DFT results

1. Ca4 Cl5 Sb1 (space group Immm, orthorhombic): rMS-RPBEl enthalpy of formation -1.97 eV per atom
2. KCuS (space group Pnma): r2SCAN+SOC enthalpy of formation -0.88 eV per atom
3. Ni2 Pd1 Zn1 (space group P4/mmm, tetragonal): DFT-PBEsol enthalpy of formation -0.16 eV per atom
4. WPd2Cu (space group R3m): DFT-r2SCAN enthalpy of formation 0.04 eV per atom
5. B11 Ba4 F1 O20 (space group Cmc21, orthorhombic): r2SCAN0 enthalpy of formation -2.96 eV per atom
6. Co3 Ti2 Zn1 (space group R-3m, rhombohedral): DFT-PBEsol enthalpy of formation -0.26 eV per atom
7. Co1 Rh2 Sc3 (space group P4/mmm, tetragonal): DFT-r2SCAN enthalpy of formation -0.82 eV per atom
8. C1 In1 Nb1 V1 (space group P-3m1, trigonal): DFT-HSE06 enthalpy of formation -0.51 eV per atom